Within PBEsol, PbSnTe2 in Pmm2 is found to have a unit cell volume of 129.2 Å³ and a number of atoms in the cell of 4.